1. Ca2CuSb2 (space group Cmc21): r2SCAN+rVV10 (remark: metallic, and in good metals electrons carry most of the heat) bulk modulus divided by modulus of rigidity 2.14, longitudinal sound velocity 3.66 km s⁻¹, sound velocity vT (shear mode) 1.96 km s⁻¹, mean sound speed 2.19 km s⁻¹, Debye temperature 219 K, minimum phonon thermal conductivity 0.47 W/m·K
2. FeV4O12 (space group P1): r2SCAN+U average iron spin moment with its induced spin polarisation included 4 Bohr magnetons
3. BiGeF7 (space group P2_1, No. 4), free holes: r2SCAN with spin–orbit coupling Seebeck coefficient (1e+18 cm⁻³ doping, 600 K) 646 μV K⁻¹, Seebeck coefficient (1e+19 cm⁻³ doping, 600 K) 448 μV K⁻¹, Seebeck coefficient (1e+20 cm⁻³ doping, 600 K) 254 μV K⁻¹, Seebeck coefficient (1e+21 cm⁻³ doping, 600 K) 95 μV K⁻¹
4. Nb5WMo4 (space group P4/mmm): r2SCAN Nb 4d projected DOS at the Fermi level (states/eV per Nb atom) 0.39, W 5d projected DOS at the Fermi level (states/eV per W atom) 0.50, Mo 4d projected DOS at the Fermi level (states/eV per Mo atom) 0.52
5. YMn2CP (space group Cmcm, No. 63): r2SCAN imaginary part of the interband dielectric function at 3 eV 14, imaginary part of the interband dielectric function at 5 eV 7.7
6. Hf5MoCo4 (space group P4/mmm), +4.5% shear strain between [100] and [001]: r2SCAN DOS near EF (about ±0.2 eV) 0.576 states/eV per atom, DOS spin polarization near EF 31.41 %, highest spin moment of any atom 1.414 Bohr magnetons, energy relative to the unstrained structure 7.804 meV/atom, stress in shear 3.352 GPa
7. CuBS2 (space group I-42d, No. 122), Rh substitutional on Cu (RhCu), on 1 of 8 sublattice sites: LDA (remark: doubtful: it includes the strain energy of another functional's geometry) substitution energy E_sub 1.41 eV
8. CaHgF4 (space group P4/nmm, No. 129), 2/2 superlattice: LDA mean atomic volume 13.1 Å^3/atom
9. YInTeO6 (space group P312, No. 149): r2SCAN largest longitudinal piezoelectric stress constant 0.23 C/m², max. longitudinal piezo coefficient d 1.5 pC/N, largest piezoelectric shear constant d 3.1 pC/N, magnitude of dh 0.0 pC/N, longitudinal g_max 14.2 mV m/N, max. coupling kt² 0.2 %
10. Nb3CoAl3Ga2 (space group P-62m, No. 189): MACE-MPA-0 (machine-learned potential) Voigt–Reuss–Hill shear modulus 71.94 GPa, Young's modulus (Voigt–Reuss–Hill average) 188.8 GPa, elastic constant C11 232.2 GPa, elastic constant C12 130.7 GPa, elastic constant C13 135.4 GPa, elastic constant C33 237.4 GPa
11. AlSnSbTe4 (space group R3m, No. 160): optPBE-vdW DOS near EF (about ±0.2 eV) 0.074 states/eV per atom
12. NbRe3S2Se6 (space group P-6m2, No. 187): rev-vdW-DF2 DOS near EF (about ±0.4 eV) 0.854 states/eV per atom, DOS spin polarization near EF 4.44 %, highest spin moment of any atom 0.274 Bohr magnetons
13. titanium dioxide(B) (space group C2/m, No. 12), under +0.75% shear between [001] and [010]: LDA energy relative to the unstrained structure 0.119 meV/atom, stress in shear 0.441 GPa
14. BeCN2 (space group I-42d), electrons: r2SCAN with spin–orbit coupling maximum power factor per unit relaxation time (PF/τ) at 300 K 8.6 ×10¹⁰ W/(m K² s), maximum power factor per unit relaxation time (PF/τ) at 600 K 28 ×10¹⁰ W/(m K² s), maximum power factor per unit relaxation time (PF/τ) at 900 K 44 ×10¹⁰ W/(m K² s)
15. NpPt6B2 (space group P6/mmm, No. 191): r2SCAN first-neighbor distance r(Pt–B) 2.14 angstrom, first-neighbor distance r(Np–Pt) 3.11 angstrom
16. MoGe2 (space group Pnma): r2SCAN charge-current spin polarization Pj (majority spin positive) 0.00 %, smallest principal value of the plasma frequency tensor 1.26 eV, largest principal value of the plasma frequency tensor 1.31 eV, electron mean free path–resistivity product λρ_0 101.0 10⁻¹⁶ Ω m², resistivity–mean free path product along the most favorable axis 90.8 10⁻¹⁶ Ω m², resistivity × electron MFP, worst axis 108.4 10⁻¹⁶ Ω m²